Computed values

## monoclinic C₂H₇AgN₆O in No. 14
r²SCAN+rVV10 results
theoretical band gap E$_g$: 3.31 eV

## Al1 Co3 Mn2 in Cmmm, orthorhombic
DFT-HSE06 results
remark: doubtful
formation energy: -0.20 eV/atom

## ordered ZnTe$_{0.8}$S$_{0.2}$ in Imm2, orthorhombic, F on the S site (FS)
DFT-HSE06 results
(1+/1-) charge transition level above the VBM: 1.23 eV
(1+/1-) charge transition level below the CBM: 0.74 eV

## CaIr5P2 in Immm
DFT-r2SCAN results
ω$_p$: 3.73 eV
Fermi velocity v$_F$ (rms): 4.16 ×10⁵ m/s
ρ·λ: 16.1 ×10⁻¹⁶ Ω m²
minimum plasma frequency: 3.10 eV
ħω_p (max): 4.09 eV
resistivity scaling figure of merit ρλ for the best axis: 13.1 ×10⁻¹⁶ Ω m²